Crystal  Functional  Remark  Calculated insulator gap [eV]
interface between a-B$_{0.7}$Ca$_{0.3}$O$_{1.35}$ and GaN  dielectric-dependent PBE0  a learned potential made the glass  8.289